DFT results

* cubic Sr6Mg19Al4 [F-43m, no. 216]: r²SCAN volume of the unit cell 3106 Å³, number of formula units Z 4
* Mg3As2O8 [Cmce]: PET-OMat-S (machine-learned potential) unit cell volume 582.5 Å³, number of formula units Z 4
* hexagonal CaNi2CuIn2 [P6/mmm, no. 191]: r²SCAN volume of the unit cell (Z = 3) 319.5 Å³
* Ta3Cr4 [I4/mmm]: HSE unit cell volume 197.4 Å³, number of atoms in the cell 14, volume per atom 14.10 Å³
* Ta7WN8 [P-3m1]: r²SCAN conventional cell volume (16 atoms) 170.3 Å³
* tetragonal C2CdN2 [P42/mnm, no. 136]: rVV10 unit-cell volume 194.2 Å³, number of atoms in the cell 10
* tetragonal Ni2Al3 [I4/mmm, no. 139]: rMS-RPBEl unit-cell volume (10 atoms) 127.6 Å³
* In2AlPAs2 [Cm]: PET-OMAD-S (machine-learned potential) unit cell volume (12 atoms) 304.3 Å³, volume per atom 25.36 Å³